Calculated properties

Compound & Symmetry & Method & Remark & Result \\
\hline
Nb$_{3}$VC$_{2}$N$_{2}$ & P$\bar{6}$m2, No. 187 & GGA-PBE & - & unit-cell volume (8 atoms) 98.67 Å³ \\
Ge3SeTe2 & P3m1 & BLYP & doubtful: it relaxed to a cell whose proportions differ from the given one's by over 8% & cell volume V 191.7 Å³; number of formula units Z 1 \\
Ti$_{6}$Sn$_{2}$Pt & P$\bar{6}$2m, No. 189 & GGA-PBEsol & - & volume of the unit cell 159.0 Å³; number of atoms in the cell 9 \\
Li$_{2}$HfSe$_{2}$S & Immm, No. 71 & r²SCAN+rVV10 & - & unit cell volume (12 atoms) 228.7 Å³ \\
La$_{2}$GaAl$_{7}$ & P$\bar{4}$m2, No. 115 & r2SCAN meta-GGA & - & unit cell volume 211.7 Å³; number of formula units Z 1 \\
Ag$_{2}$MoO$_{4}$ & Pnma, No. 62 & r²SCAN+rVV10 & - & unit cell volume (28 atoms) 408.0 Å³ \\
Fe3Co & Cmmm & SevenNet-0 (machine-learned potential) & - & conventional cell volume (8 atoms) 89.82 Å³ \\
FeGe$_{4}$O$_{4}$ & Ibam, No. 72 & rev-vdW-DF2 & doubtful: two programs disagree under rev-vdW-DF2 & conventional cell volume (Z = 4) 561.5 Å³ \\
In$_{4}$NP$_{2}$As & R3m, No. 160 & r2SCAN meta-GGA & - & conventional cell volume (hexagonal axes, 24 atoms) 569.2 Å³ \\
Cd$_{3}$Zn$_{5}$S$_{6}$Te$_{2}$ & P3m1, No. 156 & GGA-PBEsol & - & volume of the unit cell 373.5 Å³; number of formula units Z 1; volume per atom 23.34 Å³ \\
LaCoPbN & P4/nmm, No. 129 & GGA-PBEsol & - & unit cell volume 147.4 Å³; number of formula units Z 2 \\
Sb$_{3}$S$_{4}$ & P6$_{3}$/m, No. 176 & SG4 & - & volume of the conventional unit cell 330.4 Å³; number of formula units Z 2 \\
La$_{2}$NiNpO$_{6}$ & P2$_{1}$/c, No. 14 & r2SCAN meta-GGA & - & cell volume (20 atoms) 282.2 Å³ \\
Zr$_{3}$Mo$_{2}$N$_{5}$ & R$\bar{3}$m, No. 166 & GGA-PBEsol & - & unit cell volume (hexagonal axes) 329.1 Å³; number of atoms in the cell 30 \\
Ir$_{8}$SbAs$_{23}$ & Pm, No. 6 & r2SCAN meta-GGA & - & cell volume 625.3 Å³; number of atoms in the cell 32 \\
Ba7SnAs16S32 & P1 & HSEsol & - & cell volume 1464 Å³; number of formula units Z 1 \\